DFT results

LuAlCl₆ (lutetium aluminum chloride) in C2/c by r2SCAN+rVV10 -> volume of the conventional unit cell 963.5 Å³, number of formula units Z 4
Y2CuAg in Amm2 by DFT-PBEsol -> unit cell volume (8 atoms) 178.7 Å³, volume per atom 22.34 Å³